Computed values

Within r²SCAN+U, Ac2MnFeO6 (Cmmm) is found to have an energy above hull (E_hull) of 33 meV atom⁻¹, a crystal density of 8.71 g/cc and a DFT+SOC formation energy of -2.896 eV/atom.

Within r2SCAN, the (100) surface of Ca4Pt3Au (P4/mmm) (top layer Ca2PtAu, then Ca2Pt2) is found to have a work function φ of 2.95 eV.

Within PBEsol, Zr2FeIr2CoAl2 (P-4m2) (+1.5% strain applied along the [001] axis) is found to have a DOS near EF (about ±0.2 eV) of 0.316 states/eV per atom, a spin polarisation near the Fermi level of -5.99 %, a maximum local spin moment of 0.946 μB, an E_strained − E_unstrained of 1.431 meV atom⁻¹ and a uniaxial stress (tension positive) of 2.271 GPa.

Within r2SCAN, Ca2PdO4 (I4/mmm) is found to have a crystal density of 4.70 g/cc, a ΔE vs. competing phases of 157 meV atom⁻¹, a cohesive energy (E_coh) of 4.79 eV/atom and a N(EF) of 0.35 per eV per atom.